First-principles data

HSE06+D3 predicts that La2O2Te [I4/mmm, No. 139] has a conventional cell volume of 212.4 Å³ and a number of atoms in the cell of 10.